Mo$_{3}$Bi$_{10}$O$_{24}$ (C2) was studied in r2SCAN, where its highest electromechanical coupling k² in the thickness-shear mode equals 0.8 %, its largest effective e$_{31}$ of a substrate-clamped film equals 0.43 C/m2 and its (e$_{31}$,f²/ε)_max equals 0.6 GPa.
Within r2SCAN, hexagonal AgNd3S7Si (P63, #173) is found to have a highest electromechanical coupling k² in the thickness-shear mode of 3.1 %, a largest effective e$_{31}$ of a substrate-clamped film of 0.58 C/m2 and a (e$_{31}$,f²/ε)_max of 2.5 GPa.
Within r²SCAN+U and HSE06, Ga2AlCrO6 (R3) is found to have a highest electromechanical coupling k² in the thickness-shear mode of 2.5 %, a largest effective e$_{31}$ of a substrate-clamped film of 0.65 C/m2 and a (e$_{31}$,f²/ε)_max of 4.0 GPa.
NiAlCr4S8 (F-43m) was studied in r²SCAN and HSE06, where its highest electromechanical coupling k² in the thickness-shear mode equals 0.1 %, its largest effective e$_{31}$ of a substrate-clamped film equals 0.06 C/m2 and its (e$_{31}$,f²/ε)_max equals 0.04 GPa.